{"formula": "La2PtAu2", "sg": "C2/m", "xc": "r2SCAN", "density of states at the Fermi level with spin-orbit coupling [per eV per atom]": 0.54}
{"formula": "Mn2Ni9Bi", "sg": "P4/mmm, #123", "xc": "r2SCAN", "density of states at the Fermi level with spin-orbit coupling [per eV per atom]": 0.52}